Calculated properties

Compound  Symmetry  Functional  Result
LaAuCdSb$_{2}$  P3m1, #156  HSE06  volume of the conventional unit cell 149.2 Å³; number of formula units Z 1; volume per atom 29.83 Å³
Zr$_{2}$MnFe$_{3}$  R$\bar{3}$m, #166  r²SCAN  cell volume (hexagonal axes) 272.2 Å³; number of atoms in the cell 18
hexagonal close-packed titanium  -  revTPSS  unit cell volume 33.52 Å³; number of atoms in the cell 2; volume per atom 16.76 Å³
Ti$_{2}$WGe$_{2}$Si$_{4}$  C222, #21  PET-MAD-S 1.6 (machine-learned potential)  unit cell volume (18 atoms) 256.0 Å³; volume per atom 14.22 Å³
Ag$_{2}$GeS$_{3}$  Cmc2$_{1}$, #36  SCAN  cell volume 532.8 Å³; number of formula units Z 4; volume per atom 22.20 Å³
BaCaBi$_{2}$  Imm2, #44  r²SCAN  unit cell volume 633.1 Å³; number of formula units Z 4; volume per atom 39.57 Å³
PdAu$_{2}$In$_{3}$  Cmmm, #65  GGA-PBEsol  unit cell volume (24 atoms) 505.0 Å³
SrPt$_{2}$SiGe  I4mm, #107  r²SCAN  conventional cell volume (10 atoms) 194.0 Å³
Sr$_{3}$VSe$_{5}$  Pnma, #62  r2SCAN+D4  unit cell volume (Z = 4) 1001 Å³
CsTlCaO$_{3}$  C2/c, #15  r²SCAN  unit cell volume (Z = 4) 445.2 Å³
La$_{2}$MgSnTe$_{6}$  P4/nmm, #129  r2SCAN+rVV10  cell volume 2475 Å³; number of atoms in the cell 80
YCrNbO$_{7}$  P$\bar{1}$, #2  r2SCAN+rVV10  unit-cell volume (Z = 2) 252.6 Å³
CdZn3Se2Te2  P3m1  r2SCAN+D3(BJ)+SOC  volume of the conventional unit cell 213.2 Å³; number of formula units Z 1; volume per atom 26.64 Å³
Cs2TlInS4  I-4  HSE06  cell volume V 535.4 Å³; number of formula units Z 2
AuIn$_{2}$  Pnma, #62  PET-MAD-S 1.6 (machine-learned potential)  unit-cell volume (Z = 4) 270.4 Å³; volume per atom 22.53 Å³
Pd$_{3}$Ag$_{4}$Au$_{2}$  C2/m, #12  r²SCAN  unit-cell volume 296.3 Å³; number of formula units Z 2